DFT results

Sc4InN5 (C2/m) / GGA-PBEsol / unit-cell volume 229.5 Å³ / number of formula units Z 2
Mg2Cu4SiGeS6Se2 (Cm) / HSE06 / unit-cell volume 637.9 Å³ / number of formula units Z 2